Simulation summary

anatase TiO2 [I4_1/amd, #141], Al replacing Ti (Al_Ti)
functional: r2SCAN with HSE06 band edges
triple donor level (3+/2+) below Ec: 3.39 eV

rhombohedral Y2GeS [R-3m, #166]
functional: r²SCAN
E_form: -1.69 eV/atom

tetragonal Y2PdPt [P4/mmm, #123]
functional: r²SCAN
partial DOS of Y 4d states at EF per eV and Y atom: 0.59
partial DOS of Pd 4d states at EF per eV and Pd atom: 0.18
partial DOS of Pt 5d states at EF per eV and Pt atom: 0.20

rhombohedral CaZrO3 [R-3, #148]
functional: r²SCAN
effective mass of holes in the a–b plane: 4.0 m_e
hole eff. mass (c direction): 6.4 m_e

4H-BaSrMn2O6(10-12) surface, outermost layer a half layer of O, subsurface Mn, from the bulk band edges
functional: HSE06
surface electron affinity: 3.50 eV

Ag2GaBSe4 [I-4]
functional: PET-OMAD-S (machine-learned potential)
E_form: -0.24 eV/atom

Bi2GeO5 [Cmc21], neutral Bi vacancy, Bi-rich
functional: r²SCAN
formation energy of the unrelaxed defect: 8.91 eV
total moment difference (final − initial): 1 μ_B

hexagonal Sn2CGe [P6_3mc, #186], ε_biax = -3.6% in the (10-10) plane
functional: r²SCAN
unit-cell parameter c: 12.74 Å
crystallographic density Dx: 6.357 g/cc
average nearest-neighbor distance: 2.288 Å
distance from germanium to the closest atom in its first coordination shell: 2.499 Å
distance from Ge to its farthest first-shell neighbor: 2.555 Å
strain perpendicular to the (10-10) plane: 2.786 %

monoclinic NbOClBr2 [C2, #5], -2.4% axial strain along [100] at fixed cross-section
functional: HSE06+D3(BJ)
lowest zone-center optical phonon frequency (negative if imaginary): 44.74 cm-1

Ba2HfMoO6 [I4/mmm]
functional: r2SCAN+U
CBM effective mass: 0.67 m_e

cubic NbRuSb (110)/cubic TiNiSn (110) stack
functional: r2SCAN+rVV10 with HSE06 band edges
valence band discontinuity ΔEv (positive if higher in NbRuSb): 0.0634 eV
conduction band discontinuity ΔEc (positive if higher in NbRuSb): 0.461 eV

cubic UNi4Sn(100) surface [F-43m, #216], outermost layer a half layer of U, subsurface 2 Ni
functional: r²SCAN
isotropic surface stress f (tensile positive): 2.6 N/m